{"compound": "rhombohedral aluminum carbide", "system": "interstitial carbon, at the defect's most favorable μ limit", "method": "r2SCAN with HSE06 band edges", "formation energy at the VBM for charge state +4 [eV]": 2.18, "formation energy at the VBM for charge state +3 [eV]": 2.55, "formation energy at the VBM for charge state +2 [eV]": 2.34, "formation energy at the VBM for charge state +1 [eV]": 2.68, "formation energy at the VBM for charge state 0 [eV]": 3.60, "formation energy at the VBM for charge state -1 [eV]": 5.03}
{"compound": "YZnAsO", "space_group": "P4/nmm", "system": "Nd on Y's site, in the growth that favours it most", "method": "r2SCAN with HSE06 band edges", "formation energy at the VBM for charge state 0 [eV]": 0.03}
{"compound": "cesium hexachlorogermanate (Cs2GeCl6)", "space_group": "Fm-3m, cubic", "system": "aluminum dopant on a germanium site, at the defect's most favorable μ limit", "method": "r2SCAN+rVV10 with HSE06 band edges", "formation energy at the VBM for charge state +1 [eV]": 0.82, "formation energy at the VBM for charge state 0 [eV]": 0.88, "formation energy at the VBM for charge state -1 [eV]": 2.90}
{"compound": "tribarium silicate (Ba3SiO5)", "space_group": "I4/mcm, tetragonal", "system": "vacant silicon site, at the defect's most favorable μ limit", "method": "r2SCAN with HSE06 band edges", "remark": "further charges may be stable", "formation energy at the VBM for charge state -4 [eV]": 10.12}
{"compound": "orthorhombic yttrium fluoride", "space_group": "Pnma, orthorhombic", "system": "oxygen dopant on a fluorine site, Wyckoff position 4c at (0.48, 0.25, 0.91), growth conditions giving the defect its lowest formation energy", "method": "r2SCAN with HSE06 band edges", "formation energy at the VBM for charge state 0 [eV]": 1.59, "formation energy at the VBM for charge state -1 [eV]": 5.78}
{"compound": "Nb3O24Sc11", "space_group": "P1, triclinic", "system": "vacant oxygen site, 1a site (0.31, 0.76, 0.12), most favorable growth conditions for the defect", "method": "r2SCAN with HSE06 band edges", "remark": "further charges may be stable", "formation energy at the VBM for charge state +2 [eV]": -5.45, "formation energy at the VBM for charge state +1 [eV]": -1.94, "formation energy at the VBM for charge state 0 [eV]": 2.09}
{"compound": "BaGeO3", "space_group": "P212121", "system": "Cl on O's site, site 4a at 0.24 0.62 0.68, in the growth that favours it most", "method": "r2SCAN with HSE06 band edges", "formation energy at the VBM for charge state +1 [eV]": -1.47, "formation energy at the VBM for charge state 0 [eV]": 2.34, "formation energy at the VBM for charge state -1 [eV]": 5.56}
{"compound": "CuLiO", "space_group": "I4/mmm, tetragonal", "system": "zinc dopant on a copper site, at the defect's most favorable μ limit", "method": "r2SCAN with HSE06 band edges", "formation energy at the VBM for charge state +1 [eV]": 0.52, "formation energy at the VBM for charge state 0 [eV]": 2.11, "formation energy at the VBM for charge state -1 [eV]": 4.08}
{"compound": "Mg4Se5Zn", "space_group": "R3m, rhombohedral", "system": "aluminum dopant on a zinc site, at the defect's most favorable μ limit", "method": "r2SCAN+rVV10 with HSE06 band edges", "remark": "further charges may be stable", "formation energy at the VBM for charge state +1 [eV]": -1.93, "formation energy at the VBM for charge state -1 [eV]": 4.49}
{"compound": "forsterite (Mg2SiO4)", "space_group": "Pnma", "system": "interstitial H, in the growth that favours it most", "method": "r2SCAN with HSE06 band edges", "formation energy at the VBM for charge state +1 [eV]": -1.60, "formation energy at the VBM for charge state 0 [eV]": 3.53, "formation energy at the VBM for charge state -1 [eV]": 7.23}
{"compound": "Zn3BeSe4", "space_group": "P-43m", "system": "Ni on Zn's site, in the growth that favours it most", "method": "r2SCAN with HSE06 band edges", "formation energy at the VBM for charge state +2 [eV]": 1.18, "formation energy at the VBM for charge state +1 [eV]": 0.29, "formation energy at the VBM for charge state 0 [eV]": 0.44, "formation energy at the VBM for charge state -1 [eV]": 2.32, "formation energy at the VBM for charge state -2 [eV]": 5.72}
{"compound": "Ba2BiInS5", "space_group": "Cmc2_1, orthorhombic", "system": "tin dopant on an indium site, at the defect's most favorable μ limit", "method": "r2SCAN+rVV10 with HSE06 band edges", "formation energy at the VBM for charge state +1 [eV]": -1.16, "formation energy at the VBM for charge state -1 [eV]": 2.08}
{"compound": "B2BaSe6", "space_group": "Cmce, orthorhombic", "system": "vacant boron site, at the defect's most favorable μ limit", "method": "r2SCAN with HSE06 band edges", "remark": "further charges may be stable", "formation energy at the VBM for charge state +3 [eV]": 1.67, "formation energy at the VBM for charge state +1 [eV]": 1.08, "formation energy at the VBM for charge state 0 [eV]": 1.61, "formation energy at the VBM for charge state -1 [eV]": 2.40}
{"compound": "Au2BaP4", "space_group": "Fddd, orthorhombic", "system": "sulfur dopant on a phosphorus site, at the defect's most favorable μ limit", "method": "r2SCAN with HSE06 band edges", "formation energy at the VBM for charge state +1 [eV]": 1.57, "formation energy at the VBM for charge state 0 [eV]": 2.25, "formation energy at the VBM for charge state -1 [eV]": 3.19}
{"compound": "trigonal magnesium antimonide", "system": "interstitial antimony, at the defect's most favorable μ limit", "method": "r2SCAN+rVV10 with HSE06 band edges", "formation energy at the VBM for charge state 0 [eV]": 2.03, "formation energy at the VBM for charge state -1 [eV]": 2.04}
{"compound": "barium tetratitanate (BaTi4O9)", "space_group": "Pmmn, orthorhombic", "system": "potassium dopant on a barium site, at the defect's most favorable μ limit", "method": "r2SCAN with HSE06 band edges", "formation energy at the VBM for charge state -1 [eV]": 2.33}
{"compound": "Al2AsSb", "space_group": "I-42d, tetragonal", "system": "vacant antimony site, at the defect's most favorable μ limit", "method": "r2SCAN+rVV10 with HSE06 band edges", "remark": "further charges may be stable", "formation energy at the VBM for charge state -3 [eV]": 8.00}
{"compound": "rhombohedral silver bismuth selenide", "space_group": "R-3m, rhombohedral", "system": "nitrogen dopant on a selenium site, at the defect's most favorable μ limit", "method": "r2SCAN with HSE06 band edges", "formation energy at the VBM for charge state 0 [eV]": 3.63, "formation energy at the VBM for charge state -1 [eV]": 3.63}
{"compound": "indium(III) telluride (In2Te3)", "space_group": "I4_1md, tetragonal", "system": "vacant indium site, at the defect's most favorable μ limit", "method": "r2SCAN+rVV10 with HSE06 band edges", "remark": "further charges may be stable", "formation energy at the VBM for charge state +1 [eV]": 0.63, "formation energy at the VBM for charge state 0 [eV]": 1.36, "formation energy at the VBM for charge state -1 [eV]": 2.09, "formation energy at the VBM for charge state -3 [eV]": 4.78}
{"compound": "BaGa(BO3)F2", "space_group": "P63/m", "system": "F vacancy, in the growth that favours it most", "method": "r2SCAN with HSE06 band edges", "formation energy at the VBM for charge state +1 [eV]": -3.56, "formation energy at the VBM for charge state 0 [eV]": 1.65, "formation energy at the VBM for charge state -1 [eV]": 6.44}
{"compound": "CdIn4P4Se", "space_group": "R3m, rhombohedral", "system": "vacant cadmium site, at the defect's most favorable μ limit", "method": "r2SCAN+rVV10 with HSE06 band edges", "remark": "further charges may be stable", "formation energy at the VBM for charge state +2 [eV]": 2.67, "formation energy at the VBM for charge state -1 [eV]": 2.39, "formation energy at the VBM for charge state -2 [eV]": 3.06}
{"compound": "yttrium oxytungstate (Y2WO6)", "space_group": "P2_12_12_1, orthorhombic", "system": "vacant yttrium site, 4a site (0.02, 0.1, 0.47), most favorable growth conditions for the defect", "method": "r2SCAN with HSE06 band edges", "formation energy at the VBM for charge state +2 [eV]": 1.61, "formation energy at the VBM for charge state -1 [eV]": 6.65, "formation energy at the VBM for charge state -2 [eV]": 8.10, "formation energy at the VBM for charge state -3 [eV]": 10.21}
{"compound": "1T-zirconium disulfide", "system": "interstitial hydrogen atom, at the defect's most favorable μ limit", "method": "r2SCAN+rVV10 with HSE06 band edges", "remark": "further charges may be stable", "formation energy at the VBM for charge state +1 [eV]": -0.08, "formation energy at the VBM for charge state -1 [eV]": 3.16}
{"compound": "molybdenum trioxide (MoO3)", "space_group": "P6_3/m, hexagonal", "system": "antimony dopant on a molybdenum site, host decomposition products as atomic reservoirs", "method": "r2SCAN with HSE06 band edges", "formation energy at the VBM for charge state +2 [eV]": -0.55, "formation energy at the VBM for charge state +1 [eV]": 0.67, "formation energy at the VBM for charge state 0 [eV]": 2.19, "formation energy at the VBM for charge state -1 [eV]": 4.87}
{"compound": "ErKO2", "space_group": "R-3m, rhombohedral", "system": "carbon dopant on an oxygen site, at the defect's most favorable μ limit", "method": "r2SCAN with HSE06 band edges", "remark": "further charges may be stable", "formation energy at the VBM for charge state +4 [eV]": -3.99, "formation energy at the VBM for charge state +1 [eV]": 2.41, "formation energy at the VBM for charge state 0 [eV]": 4.51, "formation energy at the VBM for charge state -1 [eV]": 8.03, "formation energy at the VBM for charge state -2 [eV]": 12.35}
{"compound": "CdZn7Se8", "space_group": "F-43m", "system": "Pr on Cd's site, in the growth that favours it most", "method": "r2SCAN with HSE06 band edges", "remark": "further charges may be stable", "formation energy at the VBM for charge state +1 [eV]": 0.30, "formation energy at the VBM for charge state 0 [eV]": 2.49}
{"compound": "Sn3GeO8", "space_group": "Immm", "system": "Sb on Sn's site, site 2a at 0 0 0, in the growth that favours it most", "method": "r2SCAN with HSE06 band edges", "remark": "further charges may be stable", "formation energy at the VBM for charge state +1 [eV]": -2.87}
{"compound": "sulvanite-type copper vanadium telluride", "system": "iodine dopant on a tellurium site, at the defect's most favorable μ limit", "method": "r2SCAN+rVV10 with HSE06 band edges", "remark": "further charges may be stable", "formation energy at the VBM for charge state +1 [eV]": 0.86, "formation energy at the VBM for charge state 0 [eV]": 1.27}
{"compound": "Ag2Mo2O7", "space_group": "P-1", "system": "Sr on Ag's site, site 2i at 0.23 0.73 0.54, in equilibrium with the phases into which the crystal would decompose", "method": "r2SCAN with HSE06 band edges", "remark": "further charges may be stable", "formation energy at the VBM for charge state +1 [eV]": -0.65, "formation energy at the VBM for charge state 0 [eV]": 1.87}
{"compound": "SeTe3Zn4", "space_group": "P-43m, cubic", "system": "nitrogen dopant on a selenium site, at the defect's most favorable μ limit", "method": "r2SCAN+rVV10 with HSE06 band edges", "formation energy at the VBM for charge state 0 [eV]": 2.52, "formation energy at the VBM for charge state -1 [eV]": 2.60}
{"compound": "Ca5O6Zn", "space_group": "C2/m, monoclinic", "system": "fluorine dopant on an oxygen site, Wyckoff site 8j, x = 0.24, y = 0.34, z = 0.75, optimal growth conditions for forming the defect", "method": "r2SCAN with HSE06 band edges", "formation energy at the VBM for charge state +1 [eV]": -2.62, "formation energy at the VBM for charge state -1 [eV]": 6.56}
{"compound": "TlCd(NO2)3", "space_group": "R3", "system": "interstitial Cd, in equilibrium with the phases into which the crystal would decompose", "method": "r2SCAN with HSE06 band edges", "remark": "further charges may be stable", "formation energy at the VBM for charge state +1 [eV]": 1.49, "formation energy at the VBM for charge state 0 [eV]": 4.26}